Calculated properties

Calculations on Sn5O(AsO4)6 (R-3) with r2SCAN yield a density of 4.10 g/cm³, an energy above competing phases of 66 meV/atom and a cohesive energy of 4.36 eV/atom.
With r2SCAN, we obtain for BaCaO₆SbY (No. 216) a density of 5.55 g/cm³.
Calculations on INbO₂ (No. 62) with r²SCAN+D4 yield a density of 5.34 g/cm³ and an energy above competing phases of -18 meV/atom.
Calculations on amorphous Fe₃₆Co₃₄B₃₀ alloy with r2SCAN (remark: a learned potential made the glass) yield a density of 7.58 g/cm³.
With r²SCAN+rVV10, we obtain for fergusonite LuNbO₄ a density of 7.79 g/cm³, an energy above competing phases of -112 meV/atom and a cohesive energy of 7.24 eV/atom.
Calculations on a-As₃₂Ge₁₈Se₃₁S₁₉ with r²SCAN+rVV10 (remark: a learned potential made the glass) yield a density of 4.04 g/cm³.
Calculations on K3V5O14 (P-1) with r2SCAN yield a density of 2.87 g/cm³, an energy above competing phases of 39 meV/atom and a cohesive energy of 5.49 eV/atom.
Calculations on amorphous 62.6Al₂O₃–24.3La₂O₃–13.1SiO₂ (mol%) with r²SCAN+rVV10 (remark: a learned potential made the glass) yield a density of 4.099 g/cm³, a Young's modulus of 101.624 GPa, a mean coordination of the cations of 4.970, a mean bond length of 2.043 Å and a formation energy of -3.366 eV/atom.
Calculations on Fe₂Ga₆La (No. 123) with r2SCAN yield a density of 7.31 g/cm³, a cohesive energy of 3.61 eV/atom and a states at Fermi level of 0.353 per eV per atom.
With r²SCAN+rVV10, we obtain for Sr₅Tl₃ (No. 140) a density of 5.67 g/cm³, an energy above competing phases of 23 meV/atom and a states at Fermi level of 0.62 per eV per atom.
With r2SCAN, we obtain for amorphous Fe₆₃Co₂₇Hf₅Ta₅ alloy (remark: a learned potential made the glass) a density of 9.221 g/cm³, a mean coordination of 12.8, a mean bond length of 2.618 Å and a formation energy of 0.0455 eV/atom.
With r2SCAN, we obtain for amorphous Co₆₁B₃₄W₅ alloy (remark: a learned potential made the glass) a density of 8.87 g/cm³.
With a learned potential, we obtain for amorphous 94.2SiO₂–5.8Y₂O₃ (mol%) a density of 2.467 g/cm³, a number density of 66.407 atoms/nm³ and a mean coordination of the cations of 4.209.
Calculations on amorphous W₆₂B₃₈ alloy with r2SCAN (remark: a learned potential made the glass) yield a density of 15.9 g/cm³.
Calculations on YPtAu2 (Pmmn) with r2SCAN yield a density of 14.92 g/cm³, an energy above competing phases of 26 meV/atom, a cohesive energy of 4.98 eV/atom and a states at Fermi level of 0.28 per eV per atom.
Calculations on amorphous 52.7La₂O₃–47.3SrO (mol%) with r²SCAN+rVV10 (remark: a learned potential made the glass) yield a density of 5.646 g/cm³, a Young's modulus of 65.192 GPa, a mean coordination of the cations of 5.858, a mean bond length of 2.456 Å and a formation energy of -3.438 eV/atom.
Calculations on ordered In₀.₂₅Al₀.₇₅P₀.₂₅Sb₀.₇₅ (No. 160) with r2SCAN yield a density of 4.317 g/cm³, a mean distance to the nearest neighbour of 2.579 Å, a lattice constant a of 4.322 Å, a lattice constant c of 42.22 Å and a mean distance from the In site to its 4 nearest neighbours of 2.673 Å.
Calculations on a-Si₀.₇₃Al₀.₂B₀.₀₇O₀.₄₉₃N₀.₉₁₅ with r²SCAN+rVV10 (remark: a learned potential made the glass) yield a density of 2.884 g/cm³, a Young's modulus of 188.239 GPa, a mean coordination of the cations of 3.968, a mean bond length of 1.724 Å and a formation energy of -1.677 eV/atom.
With r2SCAN, we obtain for La2Ni3IrP4 (P-4m2) a density of 8.06 g/cm³.
With r2SCAN, we obtain for CaO₄Sc₂ (No. 62) a density of 3.92 g/cm³, an energy above competing phases of -17 meV/atom and a cohesive energy of 6.76 eV/atom. When it is measured, the density is 3.89 g/cm³.
Calculations on ErPSe₄ (No. 141) with PBEsol yield a density of 5.316 g/cm³, a mean distance to the nearest neighbour of 2.333 Å, a lattice constant a of 9.267 Å, a lattice constant c of 7.481 Å and a mean distance from the Se site to its first shell of neighbours of 2.231 Å.
With r²SCAN+rVV10, we obtain for Ba₃In₄O₉ (No. 155) a density of 6.91 g/cm³, an energy above competing phases of 19 meV/atom and a cohesive energy of 4.99 eV/atom.
Calculations on Co₃IrSc₂ (No. 166) with r2SCAN yield a density of 8.75 g/cm³.
Calculations on Ba2AlNbO6 (P-3m1) with r2SCAN yield a density of 6.20 g/cm³, an energy above competing phases of 16 meV/atom and a cohesive energy of 6.34 eV/atom.